Calculated properties

| Compound | Symmetry | System | Theory | Remark | Result |
|---|---|---|---|---|---|
| CdZnSeS | No. 160 | p-type carriers | HSE06+SOC | - | peak relaxation-time-normalized power factor at 300 K with S at least 100 μV K⁻¹ in absolute value 4.3 ×10¹⁰ W/(m K² s); peak relaxation-time-normalized power factor at 600 K with S at least 100 μV K⁻¹ in absolute value 15 ×10¹⁰ W/(m K² s) |
| CrPt2Ag | P4/mmm | - | DFT-r2SCAN | - | average volume per atom 15.2 Å³/atom |
| Y2Cu2Bi | No. 127 | - | DFT-r2SCAN | - | mean imaginary dielectric constant ε₂ due to interband transitions at wavelengths of 800 to 2500 nm 33 |
| Immm CsS(011) on Fd-3m Ge(110) | - | - | r²SCAN+rVV10 with HSE06 band edges | - | barrier height for holes going from CsS to Ge -0.91 eV; barrier height for electrons going from Ge to CsS 1.13 eV |
| antimonene monolayer on a ZrC(100) electrode | - | - | r²SCAN+rVV10 | the sheet didn't stay whole | energy per unit area to separate the interface into unrelaxed slabs 1.20 J m-2; WF of the contact 4.13 eV; vacuum level shift on adding the 2D layer 0.212 eV |
| LaRh4Ga6 | P-6m2 | - | DFT-r2SCAN | - | real part ε1 of the complex permittivity for 633 nm light -6.3; ε2 at 633 nm 20 |
| Fe3CoAl4 | No. 123 | (104) facet | the study of adsorption in BEEF-vdW (on RPBE's structures) | - | BEEF-vdW ensemble uncertainty in the O adsorption energy 0.31 eV |
| NaSr3NbO6 | R-3c | electrons | HSE06+SOC | - | maximum PF/τ at 300 K 18 ×10¹⁰ W/(m K² s); maximum PF/τ at 600 K 27 ×10¹⁰ W/(m K² s); maximum PF/τ at 900 K 29 ×10¹⁰ W/(m K² s) |
| NaCu2MnBr6 | C2/c | - | r²SCAN+U+rVV10 | - | saturation magnetisation μ_0M_s 0.18 T; electron spin polarisation at εF 100 % |
| LiNbSe3 | No. 9 | - | DFT-r2SCAN | - | energy above the convex hull 47 meV atom⁻¹; atomisation energy per atom 4.12 eV/atom; D_calc 4.63 g/cm^3 |
| Ta3Te2Se4 | No. 156 | - | r²SCAN+rVV10 | - | tantalum 5d occupation number per atom 3.9; centroid of the occupied Ta 5d PDOS (EF = 0) -2.78 eV; tellurium 5s occupation number per atom 1.8; centroid of the occupied Te 5s PDOS (EF = 0) -11.06 eV; tellurium 5p occupation number per atom 4.1; centroid of the occupied Te 5p PDOS (EF = 0) -2.81 eV |
| rhenium tribromide | No. 166 | - | r²SCAN+rVV10 | - | exfoliation energy 12.5 meV/Å²; exfoliation energy 51 meV atom⁻¹; monolayer ionization energy 6.56 eV |
| Y3CS2 | No. 71 | - | DFT-r2SCAN | - | reflectivity (450 nm) 25 %; reflectivity (550 nm) 25 %; reflectivity (633 nm) 21 %; reflectivity (650 nm) 20 % |
| Tl2Te | P-3m1 | +4.5% biaxial strain in the (0001) plane | DFT-HSE06 | - | c-axis length 5.248 Å; D_calc 7.744 g/cm^3; ⟨dNN⟩ 3.301 Å; shortest Tl–X distance (X in the first shell) 3.301 Å; maximum first-shell Tl–neighbour separation r_max 3.589 Å; lattice strain perpendicular to the (0001) planes -6.843 % |
| Ba2Nb5O9(001) (P4/mmm) on top of ScAlN2(110) (Pmc2_1) [wurtzite (10-10)] | - | - | r²SCAN+rVV10 | this method failed a lab check: work of separation | work of separation 1.59 J m-2 |
| C8H5ClN2O6 | No. 2 | - | r²SCAN+rVV10 | - | nitrogen 2p occupation number per atom 1.9; normalized first moment of the occupied N 2p projected density of states about the VBM -7.29 eV; chlorine 3p occupation number per atom 5.0; normalized first moment of the occupied Cl 3p projected density of states about the VBM -2.83 eV |